{"formula": "melilite-type Ba2Ge2O7Zn", "xc": "the Bethe-Salpeter equation (on r2SCAN's bands, from G0W0's gap)", "computed optical gap (first bright exciton, based on the G₀W₀ band gap) [eV]": 5.52}